Sr2Au3Ga4Al (P-4m2) by DFT-r2SCAN → cell volume V (Z = 1) 211.2 Å³, volume per atom 21.12 Å³